1. ZnHgSSe (R3m, #160): PET-OMAD-S (machine-learned potential) wavenumber of the lowest-lying optical phonon at the Brillouin zone centre (negative if imaginary) 21.21 1/cm
2. Cu2AuPtPd (Cm, #8), under 10 GPa: DFT-PBEsol wavenumber of the lowest-lying optical phonon at the Brillouin zone centre (negative if imaginary) 111.1 1/cm
3. stannite ZnCu2SiTe4 (I-42m, #121), ε_biax = +2.4% in the (100) plane, all other strains zero: DFT-r2SCAN wavenumber of the lowest-lying optical phonon at the Brillouin zone centre (negative if imaginary) 59.73 1/cm
4. Cu3Rh2 (I4/mmm, #139): PET-OMat-S (machine-learned potential) wavenumber of the lowest-lying optical phonon at the Brillouin zone centre (negative if imaginary) 92.58 1/cm
5. PdCu2 (C2/m), +2.4% uniaxial strain along [100], other dimensions held: MEAM (force field) wavenumber of the lowest-lying optical phonon at the Brillouin zone centre (negative if imaginary) 103.9 1/cm
6. CuAu2SbS4 (I-42m, #121), in the Ag2CuSbS4 lattice: PET-OMAD-S (machine-learned potential) wavenumber of the lowest-lying optical phonon at the Brillouin zone centre (negative if imaginary) 25.30 1/cm
7. Ti3Si (I4/mmm, #139): BEEF-vdW wavenumber of the lowest-lying optical phonon at the Brillouin zone centre (negative if imaginary) 178.4 1/cm
8. InGaTe3 (Cmc21), +3% uniaxial strain along [100]: PET-MAD-S 1.6+D3(BJ) (machine-learned potential) wavenumber of the lowest-lying optical phonon at the Brillouin zone centre (negative if imaginary) 22.96 1/cm